First-principles data

r2SCAN meta-GGA predicts that Nb3Ni2 (space group P63/mmc) has a ρ of 7.995 g/cm^3, an average nearest-neighbor distance of 2.486 Å, a lattice constant a of 3.801 Å, a unit cell dimension c of 13.15 Å and an average of the 8 shortest interatomic distances from the Ni site of 2.553 Å. r²SCAN+rVV10 with HSE06 band edges gives the point defect S_{i} in ordered CdSe0.75S0.25 (space group Pmn21) (growth conditions giving the lowest defect formation energy) a formation energy E_f of the defect with charge +2 for a Fermi level at the top of the valence band of 1.20 eV, a formation energy E_f of the defect with charge +1 for a Fermi level at the top of the valence band of 1.04 eV, a formation energy E_f of the defect with charge 0 for a Fermi level at the top of the valence band of 1.43 eV, a formation energy E_f of the defect with charge -1 for a Fermi level at the top of the valence band of 3.79 eV and a formation energy E_f of the defect with charge -2 for a Fermi level at the top of the valence band of 5.36 eV. r²SCAN+rVV10 gives Y3BiSb2 (space group Immm) an occupied Sb 5s band center relative to the Fermi level of -9.20 eV, a Sb 5p orbital occupancy per atom of 3.9 and an occupied Sb 5p band center relative to the Fermi level of -2.34 eV. HSE06 on a learned potential's paths gives Cd vacancy hopping in ordered Hg0.125Cd0.875Te (space group F-43m) (ion charge: 2, path: the easiest) a migration energy of 1.10 eV. r2SCAN meta-GGA predicts that HfMnGa5 (space group P4/mmm) has a principal EFG component V_zz at the Hf site of -9.39 ×10²¹ V/m², a (V_xx − V_yy)/V_zz at the Hf site of 0.00, an unsigned quadrupole coupling constant (QCC) of Hf of 765 MHz, a highest pure quadrupole resonance frequency of hafnium of 164 MHz, a principal EFG component V_zz at the Mn site of 2.07 ×10²¹ V/m² and a (V_xx − V_yy)/V_zz at the Mn site of 0.00. HSE06 + SOC predicts that electrons in the conduction band of TiSn3O8 (space group Immm) has a S (300 K, doping 1e+18 cm⁻³) of -522 uV/K, a S (300 K, doping 1e+19 cm⁻³) of -328 uV/K, a S (300 K, doping 1e+20 cm⁻³) of -157 uV/K and a S (300 K, doping 1e+21 cm⁻³) of -55 uV/K. r²SCAN+rVV10 with HSE06 band edges gives P-43m Cu3VSe4(110) on Amm2 KNbO3(010) a valence-band edge of the film above that of the substrate of 2.38 eV and a conduction-band edge of the film above that of the substrate of 0.78 eV. r²SCAN+rVV10 predicts that BaB2S4 (space group R-3) has a ΔE_hull of 34 meV per atom, a cohesive energy per atom of 5.01 eV per atom and a ρ of 2.83 g/cm^3. a search for surface states (r²SCAN) predicts that Cu2BeSiTe4 (space group I-4) (remark: may differ on a face or cut of like energy) has a computed total extent of surface states into the band gap of 0.82 eV. phonons at Γ and the response to a field (r²SCAN+rVV10) predicts that MgCd3Se4 (space group P-43m) has an AMSET input static dielectric constant ε_0 of 8.8 and an effective energy of the polar optical phonons of 26 meV. r²SCAN+rVV10 predicts that C14H11ClN2O (space group P-1) has an E_form of -0.09 eV per atom. DFT (PBEsol) predicts that Ti3CN (space group R3m) has a ρ of 4.97 g/cm^3, a signed distance to the hull of all other phases (positive above) of 75 meV per atom and a density of states at the Fermi level of 0.69 per eV per atom. r2SCAN meta-GGA predicts that Mn2Pd6B (space group Fm-3m) has a magnetization of 0.85 T and a spin polarization ratio at the Fermi level of 49 %. r2SCAN meta-GGA gives HfPtZn2 (space group F-43m) an unscreened plasma frequency of 3.61 eV, an rms electron group velocity at E_F of 4.47 ×10⁵ m/s and a product of resistivity and mean free path of 18.5 ×10⁻¹⁶ Ω m². r²SCAN+rVV10 gives bilayer Lu2CCl2 (remark: this method failed a lab check: normal stiffness) a normal interface stiffness (K_nn) of 49.6 GPa/nm. HSE06 hybrid DFT predicts that Na3BiS4 (space group I-42m) has a lowest zone-centre optic mode frequency (negative when imaginary) of 67.07 cm⁻¹.